Simulation summary

DFT-r2SCAN predicts that a (001)-oriented monoclinic Cu1 Y2 Zn2 surface (C2/m) (top layer Zn, then Cu) has a work function of 4.15 eV.
r2SCAN+U and HSE06 predicts that tetragonal As1 Ni1 O4 (I41md) (remark: signs depend on the cell's orientation) has a piezoelectric strain coefficient (d15) of -1.5 pC/N, a piezoelectric strain coefficient (d31) of -5.7 pC/N and a piezoelectric strain coefficient (d33) of 7.7 pC/N.
DFT-r2SCAN gives monoclinic P1 Se2 Y4 Zn1 (P2/m) an electrons per atom (filled shells, Se 4p) of 4.6 and a band centre from the Fermi level (filled shells, Se 4p) of -4.45 eV.
DFT-r2SCAN predicts that triclinic Al24 Er4 Pt9 (P-1) has a resistivity times mean free path along worst axis of 67.9 ×10⁻¹⁶ Ω m².